DFT results

With DFT-r2SCAN, we obtain for cubic Y2RuZn (Fm-3m, No. 225) a cell volume of 333.3 Å³ and a number of atoms in the cell of 16.

With MACE-MPA-0 (machine-learned potential), we obtain for Ag3SiTe4 (Pmn21) a volume of the conventional unit cell of 508.1 Å³ and a number of formula units Z of 2.

With vdW-DF3-opt2, we obtain for hexagonal hafnium digermanide (P6/mmm, No. 191) a conventional cell volume of 55.67 Å³, a number of formula units Z of 1 and a volume per atom of 18.56 Å³.

Calculations on CuCd2O2Cl2 (I4/mmm) with r2SCAN+rVV10 yield a cell volume V of 209.0 Å³ and a number of formula units Z of 2.

With DFT-r2SCAN, we obtain for tetragonal Lu2O2Te (I4/mmm, No. 139) a cell volume (10 atoms) of 180.8 Å³ and a volume per atom of 18.08 Å³.

Calculations on rhombohedral NiGaO3 (R3, No. 146) with r2SCAN+U yield a volume of the unit cell (hexagonal axes, Z = 6) of 281.4 Å³ and a volume per atom of 9.380 Å³.

With DFT-r2SCAN, we obtain for rhombohedral CdHgAsBr (R3m, No. 160) a volume of the unit cell (hexagonal axes, 12 atoms) of 380.8 Å³ and a volume per atom of 31.73 Å³.

Calculations on orthorhombic Ti3WPd2 (Cmmm, No. 65) with SG4 yield a volume of the unit cell (12 atoms) of 183.4 Å³ and a volume per atom of 15.28 Å³.

Calculations on cubic Ti3Sn (Pm-3m, No. 221) with DFT-PBEsol yield a cell volume of 69.41 Å³, a number of atoms in the cell of 4 and a volume per atom of 17.35 Å³.

With SevenNet-0 (machine-learned potential), we obtain for hexagonal Ti5Sn3 (P63/mcm, No. 193) a unit cell volume (Z = 2) of 307.9 Å³ and a volume per atom of 19.25 Å³.

Calculations on tetragonal LiAuMoSe4 (I-4, No. 82) with DFT-PBEsol yield a conventional cell volume of 363.5 Å³ and a number of atoms in the cell of 14.

With PET-MAD-S 1.6+D3(BJ) (machine-learned potential), we obtain for Bi3Te2S (P-3m1) a unit cell volume of 386.6 Å³ and a number of formula units Z of 2.

Calculations on monoclinic Hf3NbPdIn (Pm, No. 6) with DFT-r2SCAN yield a unit cell volume of 118.5 Å³ and a number of atoms in the cell of 6.

With PET-OMat-S+D3(BJ) (machine-learned potential), we obtain for tetragonal Be4CdTe5 (I-4m2, No. 119) a cell volume of 480.3 Å³ and a number of formula units Z of 2.

Calculations on monoclinic ordered Mg3In0.5Ga1.5 (P21/m, No. 11) with DFT-r2SCAN yield a volume of the conventional unit cell of 400.8 Å³ and a number of atoms in the cell of 20.

Calculations on orthorhombic ErNiSi3 (Cmmm, No. 65) with DFT-PBE yield a volume of the unit cell of 322.8 Å³, a number of atoms in the cell of 20 and a volume per atom of 16.14 Å³.

Calculations on CaAl9Bi2Sb7Te (R3m) with DFT-r2SCAN yield a unit cell volume (hexagonal axes) of 1825 Å³ and a number of atoms in the cell of 60.

With DFT-r2SCAN, we obtain for trigonal GaGeO3 (P-31m, No. 162) a unit cell volume (10 atoms) of 124.3 Å³ and a volume per atom of 12.43 Å³.

With r2SCAN+rVV10, we obtain for monoclinic SrGe2Cl6 (C2/m, No. 12) a unit cell volume (18 atoms) of 480.1 Å³.

Calculations on trigonal BaSn2Te3 (P-3m1, No. 164) with DFT-PBEsol yield a volume of the unit cell of 415.5 Å³, a number of atoms in the cell of 12 and a volume per atom of 34.63 Å³.

Calculations on trigonal PdAu2Ga6 (P-3m1, No. 164) with DFT-r2SCAN yield a volume of the conventional unit cell (9 atoms) of 165.6 Å³.

With DFT-r2SCAN, we obtain for K3AgBr3I (Cm) a volume of the conventional unit cell (16 atoms) of 577.0 Å³ and a volume per atom of 36.06 Å³.

With DFT-PBEsol, we obtain for rhombohedral Hf2ZrGeO8 (R3m, No. 160) a unit-cell volume (hexagonal axes) of 370.0 Å³ and a number of formula units Z of 3.

With MACE-MPA-0 (machine-learned potential), we obtain for rhombohedral chromium(III) telluride (R-3, No. 148) a conventional cell volume (hexagonal axes) of 772.3 Å³ and a number of formula units Z of 6.